Simulation summary

compound, space group, method, r²SCAN adsorption energy of O [eV]
Tm3PtAg2, No. 164, r2SCAN, -2.735